First-principles data

Crystal & Space group & System & Theory & Remark & Result & observed \\
\hline
ScSnH & P$\bar{6}$m2 & - & DFT (r2SCAN) & - & density 5.60 g/cm³; energy above competing phases -4 meV/atom; cohesive energy 3.82 eV/atom; states at Fermi level 0.22 per eV per atom & - \\
NaGaTe2 & #122 & - & HSEsol & - & net magnetic moment 0.00 μB/atom & - \\
SmPt2Si2 & #129 & (201) surface & DFT (r2SCAN) & - & surface energy 1.48 J/m2 & - \\
NbRuPtAl & P4mm & - & DFT (PBE) & doubtful: it includes the strain energy of another functional's geometry & formation energy -0.64 eV/atom & - \\
Sr$_2$SnTiO$_6$ & I4/m & -1% equibiaxial strain in (100) & DFT (PBEsol) & - & lowest optical phonon at the zone centre (negative if imaginary) -67.43 cm⁻¹; mean electronic relative permittivity 4.962; long-wavelength refractive index (mean over directions) 2.227 & - \\
Ta$_3$C$_2$N & P6$_3$/mmc & - & DFT (r2SCAN) & - & density 14.62 g/cm³; energy above competing phases 19 meV/atom; cohesive energy 8.21 eV/atom; states at Fermi level 0.14 per eV per atom & - \\
6R-CaSi$_2$ & R$\bar{3}$m & - & DFT (r2SCAN) & - & density 2.44 g/cm³; energy above competing phases -18 meV/atom; cohesive energy 4.24 eV/atom; states at Fermi level 0.15 per eV per atom & density 2.5 g/cm³ (C12) \\
BeAl2C2 & P-3m1 & - & DFT (PBEsol) & doubtful: the cell is unstable against strain in DFT & elastic constant C11 332.2 GPa; elastic constant C12 161.7 GPa; elastic constant C13 70.18 GPa; elastic constant C33 221.8 GPa; elastic constant C44 43.20 GPa & - \\
FeTeSe & Pmn2$_1$ & - & DFT (PBEsol) & doubtful: the gap is so narrow that the bands may be crossed or inverted & calculated smallest direct gap 0.513 eV & - \\
NaV$_2$F$_6$ & C2/m & - & DFT (r2SCAN) & - & density 3.44 g/cm³; energy above competing phases 13 meV/atom; cohesive energy 4.92 eV/atom & - \\
TlPbOF & Pmc2$_1$ & - & r²SCAN+rVV10 & without LO-TO splitting & highest zone-center phonon frequency 498 cm-1 & - \\
half-Heusler VFeSb & - & pressure: 8 GPa & GW (G0W0@PBE) & - & calculated band gap 0.49 eV & - \\
Au$_3$Ag & C2/m & (010) facet, thickness t = 4.3 Å & DFT (PBEsol) & - & mean distance to the nearest neighbour 2.793 Å; distance between the film's outermost nuclei 2.809 Å; shortest distance between two atoms 2.762 Å & - \\
SrCdO2 & #141 & - & hybrid DFT (HSE06) & - & calculated least direct gap 3.44 eV; density 6.42 g/cm³ & - \\
Zn2AlSi2N5 & P21 & - & DFT (PBE) & - & volume 10.6 Å³/atom & - \\
CsHg2 & Imma & wavelength: 555, thickness: 10 & PBEsol, from the optical spectrum & - & plasma energy of the free electrons 2.92 eV & - \\